Calculated properties

Ba₃La₃ScTe₈ (space group R3̄m, rhombohedral) by r²SCAN+rVV10 → permittivity at 633 nm (ε1) 5.6, permittivity at 633 nm (ε2) 0.96
InNiO₆Te (space group P4₂nm, tetragonal) by r²SCAN+U → gap slope with pressure 30.0 meV/GPa, theoretical gap slope with log volume -4.95 eV, log moment slope with log volume 2.23, hydrostatic bulk modulus 165 GPa
NiCo2FeSe6 (space group R3) by r2SCAN meta-GGA → magnetisation 0.21 T, spin polarisation at Fermi level 13 %
Pmc21 InGaN2(100) [wurtzite (11-20)] on C2/m Al2O3(100) by r²SCAN+rVV10 with HSE06 band edges → valence offset (film less substrate) 1.47 eV, conduction offset (film less substrate) -3.58 eV
YbOBr (ytterbium oxybromide) (space group P4/nmm, tetragonal), two-dimensional crystal, 1-layer slab by HSE06+D3(BJ) (remark: 4f levels left out) → surface electron affinity 2.15 eV
Al₄Ba₂In₃Sn (space group P4̄m2, tetragonal) by r2SCAN meta-GGA → states at Fermi level with spin-orbit coupling 0.23 per eV per atom
In₀.₁₈₇₅Ga₀.₈₁₂₅As₀.₂₅Sb₀.₇₅/AlAs₀.₁₂₅Sb₀.₈₇₅ heterojunction on GaSb(001) by HSE06 + SOC → electron barrier from the first layer into the second 0.770 eV, hole barrier from the first layer into the second 0.425 eV, theoretical first layer's gap 0.313 eV, theoretical second layer's gap 1.51 eV
NpAsS (space group P4/nmm) by HSE06 hybrid DFT → density of states within about 0.2 eV of the Fermi level 0.239 states/eV per atom, spin polarisation near the Fermi level 46.36 %, largest spin moment on one atom 3.506 μB
ErTe₆Tl₃Tm₂ (space group C2/m, monoclinic) by r²SCAN+rVV10 shifted to the HSE06 gap (remark: 4f levels left out) → theoretical onset above band gap 1.48 eV, onset of direct absorption at 10 per μm 2.94 eV, direct absorption at 589 nm 0.028 per μm, efficiency of an ideal solar cell 0.5 μm thick by direct absorption 4.4 %
CsNdS₄Sn (space group P2₁/m, monoclinic) by r²SCAN+rVV10 shifted to the HSE06 gap → refractive index at 589 nm (at 35° from c) 2.25, refractive index at 589 nm (along b) 2.28, refractive index at 589 nm (at 17° from a) 2.37
Ca5Ge3 (space group I4/mcm) by r²SCAN + SOC (remark: The undoped crystal's own electrons and holes change the coefficient by 10 μV/K or more up to 10²¹ per cm³ at 300 K, up to 10²¹ at 600 K and up to 10²¹ at 900 K, and the second set's often at heavier doping and lower temperature too. Those values, of which some even have their sign reversed, hang on the overlap, and on giving electrons and holes the same relaxation time. r2SCAN can close a real gap. HSE06 gives these bands no gap) → undoped conductivity over relaxation time (300 K) 12 ×10¹⁸ per Ω m s, undoped conductivity over relaxation time (600 K) 17 ×10¹⁸ per Ω m s, undoped conductivity over relaxation time (900 K) 23 ×10¹⁸ per Ω m s
Cl₃Cs₂ISn (space group I4mm, tetragonal) by r²SCAN+rVV10 shifted to the HSE06 gap → refractive index at 589 nm (across c) 2.66, refractive index at 589 nm (along c) 2.00